Simulation summary

MgCd3Te4 in Amm2, As(Te)
functional: r2SCAN+rVV10, against HSE06's band edges
acceptor level above the VBM: 0.38 eV
deepest defect transition level, from the nearer of the VBM and CBM: 0.38 eV
defect luminescence band maximum: 1.27 eV
classical barrier for nonradiative carrier capture: 1.55 eV

OII-hafnium oxide, Mn(Hf)
functional: r2SCAN, against HSE06's band edges
acceptor level above the VBM: 2.08 eV

In2AlN3 in Cmc21, Mg on In's site
functional: r2SCAN, against HSE06's band edges
acceptor level above the VBM: 0.36 eV
deepest defect transition level, from the nearer of the VBM and CBM: 0.36 eV